DFT results

Calculations on FeRuO$_{4}$ (space group No. 109) (start: r²SCAN+U) with G0W0 from r²SCAN+U yield a splitting of the conduction edge between the spins by G0W0 from r2SCAN+U of 0.00 eV and a splitting of the valence edge between the spins by G0W0 from r2SCAN+U of 0.00 eV.